PBEsol+DMFT predicts that TiNbV2N4 in P4/mmm has a largest local d moment surviving at long times in the paramagnet of 1.664 Bohr magnetons and a maximum instantaneous local moment of a d shell of 2.271 Bohr magnetons.
r2SCAN+rVV10 with HSE06 band edges predicts that a Sm_Cd center in spinel CdSc₂Se₄ (at the defect's most favorable μ limit) has a defect formation energy at mid-gap of 0.62 eV.
DFT (LDA) gives a C_As center in GeAs₂Te₄ in R3̄m (sublattice concentration 1/8) (remark: doubtful: it includes the strain energy of another functional's geometry) a ΔE_sub of 3.69 eV.
r2SCAN+rVV10 with HSE06 band edges gives a film of trigonal CaZn₂As₂(101̄1) on orthorhombic Pb₂OClF(010) a band offset VBM(CaZn₂As₂) − VBM(Pb₂OClF) of 3.30 eV and a band offset CBM(CaZn₂As₂) − CBM(Pb₂OClF) of 1.18 eV.
DFT-HSE06 predicts that Al4SnSe7 in Pc has a calculated VBM–CBM gap of 3.21 eV.
r2SCAN+U predicts that LiCoAsO4 in Pnma has a n(O 2p) per atom summed over filled states of 5.1 and a VBM-referenced center of mass of the occupied O 2p partial DOS of -3.57 eV.
HSE06+D3(BJ) gives NbPt₂S₅Se in P3m1 a volume per atom of 18.0 Å^3/atom.
DFT-r2SCAN gives Be₄Si₂O₇(OH)₂ in Cmc2₁ an average Bader volume of Be of 1.4 Å³, an average Bader volume of H of 2.4 Å³, an average Bader volume of Si of 2.7 Å³ and an average Bader volume of O of 15.1 Å³.
DFT-r2SCAN predicts that trirutile Li₂TiF₆ has a stiffness coefficient c11 of 91.6 GPa, a stiffness coefficient c12 of 53.4 GPa, a stiffness coefficient c13 of 28.7 GPa, a stiffness coefficient c33 of 110 GPa, a stiffness coefficient c44 of 31.8 GPa and a stiffness coefficient c66 of 49.1 GPa.
r2SCAN+rVV10 predicts that (C2H10N2)Br2 in C2/m has a Pugh ratio (K/G) of 2.23, a longitudinal acoustic velocity of 3.72 km/s, a shear-wave speed cs of 1.97 km/s, an average sound velocity of 2.20 km/s, a ΘD of 300 K and a minimum lattice contribution to the thermal conductivity of 0.89 W/(m·K).
GAM gives PbPdPt₂O₆ in Cmmm a formation energy from the elements of -0.40 eV/atom.
r2SCAN+rVV10 gives cubic LaTe(100) deposited on orthorhombic NiSi(001) a separation work of 1.71 J m⁻², a shortest distance across the interface of 2.84 Å and a V_CPD of -1.68 eV.
DFT-r2SCAN predicts that La₂Ni₄AlSn₃ in P4̄m2 has a spectral width of the hyperbolic regime of 0.00 eV and a ⟨ε2^inter⟩ (800–2500 nm) of 25.
r2SCAN+rVV10 gives CsCuZnSe₂ in Cmme a Cu quadrupolar coupling magnitude of 52.2 MHz, a highest nuclear quadrupole resonance frequency of copper of 26.5 MHz, a Zn-site Vzz of 1.02 ×10²¹ V/m², an EFG asymmetry (Zn) of 0.11, a Zn quadrupolar coupling magnitude of 3.01 MHz and a highest nuclear quadrupole resonance frequency of zinc of 0.900 MHz.
r2SCAN+rVV10 predicts that Rb₂NbI₅Br in I4mm has a net spin moment of 0.00 μB/atom.
DFT-r2SCAN gives K₂AgCu₃F₁₂ in Cm an average Bader volume of K of 22.3 Å³, an average Bader volume of Ag of 15.1 Å³, an average Bader volume of Cu of 7.3 Å³ and an average Bader volume of F of 14.3 Å³.
HSE06 + spin-orbit coupling predicts that electrons in Ag2In2Te3Se in C2 has a thermoelectric power at 600 K and a carrier density of 1e+18 cm⁻³ of -279 μV K⁻¹ and a thermoelectric power at 600 K and a carrier density of 1e+19 cm⁻³ of -117 μV K⁻¹.
DFT-r2SCAN predicts that Zr₂Ni₃P₃ in Pnma has an average Bader volume of Zr of 13.0 Å³, an average Bader volume of Ni of 11.2 Å³ and an average Bader volume of P of 17.3 Å³.
DFT-r2SCAN predicts that Ba₆Y₂Ti₄O₁₇ in P6₃/mmc has a bulk elastic modulus of 112 GPa.
DFT-r2SCAN predicts that Ni substituting for Ti (12-fold site) in Ti5Se4 in I4/m (1 in 15) has a unit-cell parameter a of 9.651 Å, a lattice constant c of 3.479 Å, an average nearest-neighbor distance at the 12-coordinate dopant site of 2.759 Å and a lattice volume change on a per-atom basis of -1.258 %.
DFT-HSE06 gives the (001) surface of YP₃O₉ in P2₁/m (YO termination above O and P, from the bulk band edges) a surface ionisation energy of 7.79 eV.
r2SCAN+U predicts that Sr₁₂Ti₈O₂₇ in P1̄ has a formation energy from the elements of -3.36 eV/atom.
DFT-r2SCAN gives Zr₁₂In₃Sb in Pmmm a Fermi-level DOS including spin-orbit effects of 0.97 per eV per atom.
BEEF-vdW gives Co₇GeSi₆ in P4/mmm an electronic density of states near the Fermi level (within about 0.4 eV) of 0.597 states/eV per atom, a spin polarization around the Fermi energy of -30.20 % and a largest on-site spin moment of 0.591 Bohr magnetons.
r2SCAN+rVV10 with HSE06 band edges predicts that tetragonal TiAl₃(001) deposited on hexagonal MoSe₂(0001) (remark: this method failed a lab check: a barrier's change between two metals on one substrate) has an Ec − EF at the interface of 0.519 eV and an EF − Ev at the interface of 0.883 eV.
DFT-r2SCAN gives C₁₀H₉ClN₂O in P1̄ a band gap Eg neglecting spin-orbit coupling (r2SCAN) of 3.23 eV.
DFT-r2SCAN predicts that the (111) surface of C15 ScCo₂ (half a plane of Co termination above Sc) has a vacuum work function of 2.99 eV.
DFT-HSE06 gives a neutral Te_Si center (site 1 of 2) in La₅Si₂Te in Fmmm (supercell of 32 atoms) an electronic density of states near the Fermi level (within about 0.4 eV) of 0.944 states/eV per atom.
r2SCAN+U gives TlNiAtO₆ in P312 a nickel site moment of 1.66 Bohr magnetons and an oxygen site moment of 0.04 Bohr magnetons.
DFT-r2SCAN gives NbTcSi in P6̄2m a Nb-site Vzz of 6.67 ×10²¹ V/m², an EFG asymmetry (Nb) of 0.27, a Nb quadrupolar coupling magnitude of 51.6 MHz, a highest nuclear quadrupole resonance frequency of niobium of 8.55 MHz, a Tc-site Vzz of 7.61 ×10²¹ V/m² and an EFG asymmetry (Tc) of 0.18.
r2SCAN+rVV10 predicts that GdZnInSe₃ in Cmcm has an energy above the hull (EAH) of 73 meV atom⁻¹, a cohesive energy (E_coh) of 4.00 eV/atom and a crystal density of 5.99 g/cc.
DFT-r2SCAN predicts that Ho₃Ag₄Sn₄ in Immm has a formation energy from the elements of -0.52 eV/atom.